Computed values

Crystal  Symmetry  Functional  Result
MnFrAtO₆  P312  r2SCAN+U  energy above hull 102 meV/atom; density 5.90 g/cm³; formation energy with spin-orbit coupling -1.000 eV/atom
Cs₄GeS₄  P4₂/nmc  r2SCAN+rVV10  energy above hull 16 meV/atom; cohesive energy 3.44 eV/atom; density 3.78 g/cm³